| formula | space group | method | result |
|---|---|---|---|
| quadruple perovskite LaMn7O12 | #12 | r2SCAN+U | plasma frequency ωp 2.02 eV; root-mean-square Fermi velocity 3.46 ×10⁵ m/s; λ × ρ0 45.7 ×10⁻¹⁶ Ω m²; minimum plasma frequency 1.72 eV; largest intraband plasma frequency 2.16 eV; ρ0λ along the best axis 40.4 ×10⁻¹⁶ Ω m² |
| Cs3Bi2 | #15 | r2SCAN+rVV10 | plasma frequency ωp 0.59 eV; root-mean-square Fermi velocity 1.06 ×10⁵ m/s; λ × ρ0 163 ×10⁻¹⁶ Ω m²; minimum plasma frequency 0.48 eV; largest intraband plasma frequency 0.69 eV; ρ0λ along the best axis 121 ×10⁻¹⁶ Ω m² |
| Hf4Ni4Si7 | #139 | r2SCAN meta-GGA | plasma frequency ωp 2.42 eV; root-mean-square Fermi velocity 2.78 ×10⁵ m/s; λ × ρ0 25.4 ×10⁻¹⁶ Ω m²; minimum plasma frequency 2.04 eV; largest intraband plasma frequency 3.05 eV; ρ0λ along the best axis 17.1 ×10⁻¹⁶ Ω m² |
| Hf2Ni3Al9 | #15 | r2SCAN meta-GGA | plasma frequency ωp 2.25 eV; root-mean-square Fermi velocity 2.90 ×10⁵ m/s; λ × ρ0 30.5 ×10⁻¹⁶ Ω m²; minimum plasma frequency 1.88 eV; largest intraband plasma frequency 2.61 eV; ρ0λ along the best axis 23.4 ×10⁻¹⁶ Ω m² |
| Co2ZrGe | #225 | r2SCAN meta-GGA | plasma frequency ωp 3.20 eV; root-mean-square Fermi velocity 5.55 ×10⁵ m/s; λ × ρ0 27.1 ×10⁻¹⁶ Ω m²; transport spin polarisation 100 % |
| Ba3Bi | #11 | r2SCAN+rVV10 | plasma frequency ωp 1.20 eV; root-mean-square Fermi velocity 3.09 ×10⁵ m/s; λ × ρ0 112 ×10⁻¹⁶ Ω m²; minimum plasma frequency 0.69 eV; largest intraband plasma frequency 1.68 eV; ρ0λ along the best axis 57.3 ×10⁻¹⁶ Ω m² |
| BaMg7Al5 | #44 | r2SCAN meta-GGA | plasma frequency ωp 4.85 eV; root-mean-square Fermi velocity 6.90 ×10⁵ m/s; λ × ρ0 15.4 ×10⁻¹⁶ Ω m²; minimum plasma frequency 3.90 eV; largest intraband plasma frequency 5.83 eV; ρ0λ along the best axis 11.6 ×10⁻¹⁶ Ω m² |
| AcAlIO6 | #149 | r2SCAN meta-GGA | plasma frequency ωp 0.56 eV; root-mean-square Fermi velocity 1.40 ×10⁵ m/s; λ × ρ0 288 ×10⁻¹⁶ Ω m²; minimum plasma frequency 0.54 eV; largest intraband plasma frequency 0.57 eV; ρ0λ along the best axis 284 ×10⁻¹⁶ Ω m² |